We ran r2SCAN on Li₂TiF₆ [Fddd] and found that its net moment per formula unit is 0.00 μB.